Ta₃WAs₄ in No. 5 | HSE06 | volume of the unit cell (Z = 2): 269.2 Å³